Calculated properties

- Mg2CuScS4 [Amm2, no. 38]: r²SCAN conventional cell volume (16 atoms) 349.9 Å³
- SnSi2Ge3C6 [Cm, no. 8]: GFN1-xTB (tight binding) volume of the unit cell 289.8 Å³, number of atoms in the cell 24